Compound & Space group & Method & Unit cell volume [Å³] & Number of formula units Z & Volume per atom [Å³] \\
\hline
Ac2MgCrO6 & P21/c, monoclinic & r²SCAN+U & 246.0 & 2 & 12.30 \\